First-principles data

Crystal & Space group & Functional & Result \\
\hline
tetragonal Ag12InSn2 & I4/m & r2SCAN & cell volume V (30 atoms) 551.7 Å³ \\
triclinic Ag2ZnHgAs2S6 & P1 & PET-OMat-S (machine-learned potential) & volume of the conventional unit cell 273.2 Å³; number of atoms in the cell 12; volume per atom 22.77 Å³ \\
rhombohedral ZnAlInTiO6 & R3 & MACE-MPA-0 (machine-learned potential) & unit cell volume (hexagonal axes, 30 atoms) 325.5 Å³ \\
TlPb2F5 & I4/mmm & LDA & unit cell volume (16 atoms) 266.3 Å³ \\
BaGe2O5 & Cmce & HSE06 & unit cell volume 787.8 Å³; number of atoms in the cell 64 \\
tetragonal Ta3Si2 & P4/mbm & r2SCAN & cell volume (Z = 2) 156.2 Å³ \\
tetragonal YPt3Ge & P4mm & HSE06 & unit-cell volume 92.78 Å³; number of formula units Z 1 \\
cubic YRu2 & Fd-3m & r2SCAN & unit cell volume (Z = 8) 423.8 Å³; volume per atom 17.66 Å³ \\
orthorhombic AlIn2N3 & Cmc2_1 & r2SCAN & unit cell volume 326.2 Å³; number of atoms in the cell 24; volume per atom 13.59 Å³ \\
tetragonal La3AuIn2Se8 & I-42d & r2SCAN & unit cell volume 3164 Å³; number of atoms in the cell 112; volume per atom 28.25 Å³ \\
tetragonal CeScSi & I4/mmm & PBEsol & unit cell volume 271.6 Å³; number of atoms in the cell 12 \\
altaite (PbTe) & - & r2SCAN+rVV10 & unit cell volume 273.3 Å³; number of atoms in the cell 8 \\
cubic Ta3SiGe4 & P-43m & rev-vdW-DF2 & unit cell volume 197.0 Å³; number of atoms in the cell 8 \\
AgPN2 & I-42d & r2SCAN+rVV10 & volume of the conventional unit cell 175.0 Å³; number of formula units Z 4; volume per atom 10.94 Å³ \\
TiMo2Al2 & P4/mbm & PBEsol & cell volume V (10 atoms) 152.4 Å³ \\
monoclinic Sb2N4SeS3 & Cm & rVV10 & conventional cell volume (20 atoms) 478.4 Å³; volume per atom 23.92 Å³ \\
Ca2ScBiO6 & Fm-3m & MS-PBEl & cell volume V (Z = 4) 561.9 Å³ \\
trigonal Pt7Ni2 & P-31m & HSE06 & cell volume V (9 atoms) 131.5 Å³ \\
orthorhombic MnRhSi & Ima2 & r2SCAN & unit cell volume (Z = 12) 494.6 Å³ \\
rhombohedral TiNb2C2 & R-3m & r2SCAN+rVV10 & unit cell volume (hexagonal axes, Z = 3) 186.9 Å³; volume per atom 12.46 Å³ \\
Ti2Mn2AlC3 & P63/mmc & r2SCAN & volume of the conventional unit cell 172.6 Å³; number of atoms in the cell 16 \\
trigonal Al3P2As & P3m1 & MACE-MPA-0 (machine-learned potential) & volume of the conventional unit cell (6 atoms) 129.0 Å³ \\
trigonal Al2InGa9Se3S9 & P31m & PBE+D3(BJ) & volume of the conventional unit cell 549.0 Å³; number of atoms in the cell 24; volume per atom 22.88 Å³ \\
rhombohedral BiSbTe3 & R3m & PBE+rVV10L & cell volume V (hexagonal axes, 15 atoms) 505.2 Å³ \\
hexagonal-diamond Ge & - & PBE & volume of the conventional unit cell (4 atoms) 95.49 Å³ \\
hexagonal Sc2AgTiN4 & P-6m2 & revPBE & unit cell volume 108.0 Å³; number of formula units Z 1 \\
monoclinic Hf5ZrS8 & Pm & r2SCAN & volume of the conventional unit cell (14 atoms) 267.1 Å³ \\
hexagonal HfTaN2 & P-6m2 & PBE & volume of the unit cell 44.75 Å³; number of atoms in the cell 4 \\
rhombohedral ScCoH6 & R-3m & r2SCAN & unit-cell volume (hexagonal axes, Z = 3) 154.3 Å³; volume per atom 6.430 Å³ \\
rhombohedral Sc2Te3 & R-3m & HSE06 & unit cell volume (hexagonal axes, 15 atoms) 473.1 Å³; volume per atom 31.54 Å³ \\
monoclinic WMo4As4P & Cm & PET-MAD-S 1.6 (machine-learned potential) & cell volume V 316.6 Å³; number of formula units Z 2 \\
CaFeF4 & I4/mcm & PBE+U & volume of the unit cell 322.8 Å³; number of formula units Z 4; volume per atom 13.45 Å³ \\